Computed values

[r²SCAN] T2-Ta5SiB2: conventional cell volume = 445.8 Å³, number of atoms in the cell = 32, volume per atom = 13.93 Å³
[r²SCAN] In3GaPAs3 (Pmm2): cell volume V (8 atoms) = 210.5 Å³, volume per atom = 26.31 Å³
[r2SCAN+rVV10] Zn2OS (P3): cell volume V (Z = 12) = 736.8 Å³
[PBEsol] ordered Cd0.5Hg0.5O (C2/m): unit cell volume (8 atoms) = 131.6 Å³, volume per atom = 16.45 Å³
[BEEF-vdW] CaAg2O4 (I41/a): conventional cell volume = 376.8 Å³, number of atoms in the cell = 28
[r²SCAN] PtSi3 (P-3m1): unit cell volume = 1411 Å³, number of formula units Z = 20
[r2SCAN0] AlVTe2O8 (P21/c): unit-cell volume (Z = 4) = 622.1 Å³
[PBEsol] Pb2AsTaO6 (Amm2): cell volume V = 291.4 Å³, number of formula units Z = 2